Within HSE06+SOC, holes in pyrochlore Y2Hf2O7 (space group Fd-3m) is found to have a S at carrier concentration 1e+18 cm⁻³ and T = 600 K of 752 uV/K, a S at carrier concentration 1e+19 cm⁻³ and T = 600 K of 554 uV/K, a S at carrier concentration 1e+20 cm⁻³ and T = 600 K of 359 uV/K and a S at carrier concentration 1e+21 cm⁻³ and T = 600 K of 181 uV/K.

Free carriers (electrons) in Mg<sub>2</sub>CdZnS<sub>4</sub> (space group I-42m) was studied in r2SCAN+SOC, where its S at carrier concentration 1e+18 cm⁻³ and T = 600 K equals -400 uV/K, its S at carrier concentration 1e+19 cm⁻³ and T = 600 K equals -211 uV/K and its S at carrier concentration 1e+20 cm⁻³ and T = 600 K equals -70 uV/K.

Holes in Ca3N2 (space group R-3c) was studied in r2SCAN+SOC (remark: The undoped crystal's own electrons and holes change the coefficient by 10 μV/K or more up to 10¹⁸ per cm³ at 900 K, and the second set's often at heavier doping and lower temperature too. Those values hang on the gap, and on giving electrons and holes the same relaxation time. r2SCAN usually makes a gap too narrow. HSE06 gives these bands a gap of 1.72 eV), where its S at carrier concentration 1e+18 cm⁻³ and T = 600 K equals 817 uV/K, its S at carrier concentration 1e+19 cm⁻³ and T = 600 K equals 619 uV/K, its S at carrier concentration 1e+20 cm⁻³ and T = 600 K equals 420 uV/K and its S at carrier concentration 1e+21 cm⁻³ and T = 600 K equals 224 uV/K.

Hole carriers in SrCaZnAs<sub>2</sub> (space group Cmc2<sub>1</sub>) was studied in r2SCAN+SOC (remark: The undoped crystal's own electrons and holes change the coefficient by 10 μV/K or more up to 10¹⁸ per cm³ at 900 K, and the second set's often at heavier doping and lower temperature too. Those values hang on the gap, and on giving electrons and holes the same relaxation time. r2SCAN usually makes a gap too narrow. HSE06 gives these bands a gap of 1.24 eV), where its S at carrier concentration 1e+18 cm⁻³ and T = 600 K equals 533 uV/K, its S at carrier concentration 1e+19 cm⁻³ and T = 600 K equals 339 uV/K, its S at carrier concentration 1e+20 cm⁻³ and T = 600 K equals 171 uV/K and its S at carrier concentration 1e+21 cm⁻³ and T = 600 K equals 68 uV/K.

Within r2SCAN+SOC, holes in ZnS2O7 (space group P-1) (remark: The holes are so heavy that they may hop rather than move in bands, which the calculation assumes) is found to have a S at carrier concentration 1e+18 cm⁻³ and T = 600 K of 778 uV/K, a S at carrier concentration 1e+19 cm⁻³ and T = 600 K of 580 uV/K, a S at carrier concentration 1e+20 cm⁻³ and T = 600 K of 381 uV/K and a S at carrier concentration 1e+21 cm⁻³ and T = 600 K of 179 uV/K.

Within HSE06+SOC, electrons in MgTe2O5 (space group Pbcn) is found to have a S at carrier concentration 1e+18 cm⁻³ and T = 600 K of -639 uV/K, a S at carrier concentration 1e+19 cm⁻³ and T = 600 K of -442 uV/K, a S at carrier concentration 1e+20 cm⁻³ and T = 600 K of -252 uV/K and a S at carrier concentration 1e+21 cm⁻³ and T = 600 K of -94 uV/K.

Within HSE06+SOC, free carriers (electrons) in Sn(BF<sub>4</sub>)<sub>2</sub> (space group C2/m) is found to have a S at carrier concentration 1e+18 cm⁻³ and T = 600 K of -625 uV/K, a S at carrier concentration 1e+19 cm⁻³ and T = 600 K of -427 uV/K, a S at carrier concentration 1e+20 cm⁻³ and T = 600 K of -235 uV/K and a S at carrier concentration 1e+21 cm⁻³ and T = 600 K of -83 uV/K.

Within HSE06+SOC, free carriers (electrons) in BaAg<sub>2</sub>TiS<sub>4</sub> (space group I222) is found to have a S at carrier concentration 1e+18 cm⁻³ and T = 600 K of -657 uV/K, a S at carrier concentration 1e+19 cm⁻³ and T = 600 K of -459 uV/K, a S at carrier concentration 1e+20 cm⁻³ and T = 600 K of -269 uV/K and a S at carrier concentration 1e+21 cm⁻³ and T = 600 K of -124 uV/K.

Free carriers (electrons) in Ba<sub>2</sub>VO<sub>2</sub>F<sub>5</sub> (space group P-1) was studied in r2SCAN+SOC (remark: The electrons are so heavy that they may hop rather than move in bands, which the calculation assumes), where its S at carrier concentration 1e+18 cm⁻³ and T = 600 K equals -798 uV/K, its S at carrier concentration 1e+19 cm⁻³ and T = 600 K equals -600 uV/K, its S at carrier concentration 1e+20 cm⁻³ and T = 600 K equals -400 uV/K and its S at carrier concentration 1e+21 cm⁻³ and T = 600 K equals -196 uV/K.

Free carriers (electrons) in Zn<sub>2</sub>SnO<sub>4</sub> (space group Cmmm) was studied in r2SCAN+SOC, where its S at carrier concentration 1e+18 cm⁻³ and T = 600 K equals -384 uV/K, its S at carrier concentration 1e+19 cm⁻³ and T = 600 K equals -196 uV/K and its S at carrier concentration 1e+20 cm⁻³ and T = 600 K equals -63 uV/K.

Within HSE06+SOC, electrons in MgCdO2 (space group R-3m) is found to have a S at carrier concentration 1e+18 cm⁻³ and T = 600 K of -412 uV/K, a S at carrier concentration 1e+19 cm⁻³ and T = 600 K of -221 uV/K and a S at carrier concentration 1e+20 cm⁻³ and T = 600 K of -75 uV/K.

Hole carriers in Mg<sub>2</sub>CdSe<sub>3</sub> (space group Cc) was studied in HSE06+SOC, where its S at carrier concentration 1e+18 cm⁻³ and T = 600 K equals 668 uV/K, its S at carrier concentration 1e+19 cm⁻³ and T = 600 K equals 470 uV/K, its S at carrier concentration 1e+20 cm⁻³ and T = 600 K equals 277 uV/K and its S at carrier concentration 1e+21 cm⁻³ and T = 600 K equals 111 uV/K.

Hole carriers in As<sub>2</sub>Se<sub>3</sub> (space group P-1) was studied in HSE06+SOC, where its S at carrier concentration 1e+18 cm⁻³ and T = 600 K equals 588 uV/K, its S at carrier concentration 1e+19 cm⁻³ and T = 600 K equals 390 uV/K, its S at carrier concentration 1e+20 cm⁻³ and T = 600 K equals 198 uV/K and its S at carrier concentration 1e+21 cm⁻³ and T = 600 K equals 50 uV/K.

Free carriers (electrons) in Y<sub>2</sub>P<sub>4</sub>O<sub>13</sub> (space group C222<sub>1</sub>) was studied in r2SCAN+SOC, where its S at carrier concentration 1e+18 cm⁻³ and T = 600 K equals -509 uV/K, its S at carrier concentration 1e+19 cm⁻³ and T = 600 K equals -313 uV/K, its S at carrier concentration 1e+20 cm⁻³ and T = 600 K equals -133 uV/K and its S at carrier concentration 1e+21 cm⁻³ and T = 600 K equals -13 uV/K.

Hole carriers in YBi<sub>2</sub>InO<sub>6</sub> (space group P2<sub>1</sub>/c) was studied in HSE06+SOC, where its S at carrier concentration 1e+18 cm⁻³ and T = 600 K equals 796 uV/K, its S at carrier concentration 1e+19 cm⁻³ and T = 600 K equals 598 uV/K, its S at carrier concentration 1e+20 cm⁻³ and T = 600 K equals 399 uV/K and its S at carrier concentration 1e+21 cm⁻³ and T = 600 K equals 200 uV/K.

Within DFT-HSE06, holes in Tm(OH)2Cl (space group P21/m) is found to have a S at carrier concentration 1e+18 cm⁻³ and T = 600 K of 693 uV/K, a S at carrier concentration 1e+19 cm⁻³ and T = 600 K of 495 uV/K, a S at carrier concentration 1e+20 cm⁻³ and T = 600 K of 301 uV/K and a S at carrier concentration 1e+21 cm⁻³ and T = 600 K of 136 uV/K.